First-principles data

Calculations on VAsO4 (space group I4_1md) with r²SCAN+U yield a net moment of 0.0 μB per atom.
With MACE-MPA-0+D3(BJ) (machine-learned potential), we obtain for anti-La2O3-type Mg3Sb2 (-0.75% biaxial strain in the (0001) plane) (remark: without LO-TO splitting) a top optical phonon of 254 cm⁻¹.
Calculations on Zr6CoTl2 (space group P-62m) with r²SCAN yield an energy of formation of -0.2 eV per atom.
Calculations on ZrMo3Tc4 (space group Im-3m) with PBEsol yield a density of 10.49 g/cm³ and a states at Fermi level of 0.85 per eV per atom.